Calculated properties

compound; symmetry; case; theory; calculated smallest direct gap [eV]
orthorhombic LaYO3; Pnma; +1.2% biaxial strain in the (001) plane; DD-r²SCANH; 7.345